Calculated properties

monoclinic Ni5Ir in C2/m, No. 12 by DFT-PBEsol => mean spin polarisation of a current that phonons alone scatter 52 %, largest spin polarisation along any direction of a current that phonons alone scatter 58 %, size of the mean spin polarisation of a current that phonons alone scatter 52 %, phonon-limited resistivity at 300 K along the best direction 11.54 μΩ cm